## Ti5CoRh4 (space group P4/mmm)
r²SCAN results
net moment: 1.96 μB/formula unit

## NiCo2Cu2Al (space group Imm2)
GGA-PBEsol results
remark: another spin order may be lower
net moment: 2.78 μB/formula unit

## Nb4CuSi (space group P4/mcc)
r²SCAN results
net moment: 0.00 μB/formula unit

## ScAuGe (space group P63mc)
r²SCAN results
net moment: 0.00 μB/formula unit

## FeNiPt4Ga2 (space group P4/mmm)
r²SCAN results
net moment: 2.66 μB/formula unit

## Cr3Fe2Ir4 (space group Immm)
r2SCAN+rVV10 results
remark: not the ground state
net moment: 11.43 μB/formula unit

## K2MnS2 (space group Ibam)
r²SCAN results
remark: not the ground state
net moment: 5.0 μB/formula unit

## In2HfWO8 (space group P1)
r2SCANh results
net moment: 0.00 μB/formula unit

## Fe2Co3Pd5 (space group P4/mmm)
r²SCAN results
net moment: 12.98 μB/formula unit

## Ca2Nb2O7 (space group Cc)
HSE results
net moment: 0.00 μB/formula unit

## copper cobalt sulfide (CuCo2S4) (space group Fd-3m)
r²SCAN results
net moment: 0.00 μB/formula unit

## LaNiAs2 (space group I-4m2)
r²SCAN results
net moment: 0.00 μB/formula unit

## Pb7BeI16 (space group Cm)
rev-vdW-DF2 results
net moment: 0.00 μB/formula unit

## Ba2MgO3 (space group C2/c)
r²SCAN results
net moment: 0.00 μB/formula unit

## SrSmCoO4 (space group I4mm)
HSE results
remark: 4f moments left out
net moment: 0.00 μB/formula unit

## V2Ni12Si7 (space group P-3)
HSEsol results
remark: another spin order may be lower
net moment: 5.96 μB/formula unit

## FeCoNi2 (space group Pmmm)
r²SCAN results
remark: another spin order may be lower
net moment: 6.11 μB/formula unit

## bismuth titanate (Bi4Ti3O12) (space group Cc)
r²SCAN results
net moment: 0.00 μB/formula unit

## Mo2WMn6Pt3 (space group C2/m)
GGA-PBEsol results
remark: another spin order may be lower
net moment: 5.47 μB/formula unit

## CaMnSb2 (space group P4/nmm)
GGA-PBEsol results
net moment: 0.00 μB/formula unit

## Sr2PtH6 (space group Cmce)
GGA-PBEsol results
net moment: 0.00 μB/formula unit

## DyMgPb (space group I4/mmm)
r²SCAN results
remark: 4f moments left out
net moment: 0.00 μB/formula unit

## Ba2CoWO6 (space group Fm-3m)
BLYP results
remark: in its own antiferromagnetic order
net moment: 0.00 μB/formula unit

## Ba3Si4P6 (space group P21/m)
r2SCAN+rVV10 results
net moment: 0.00 μB/formula unit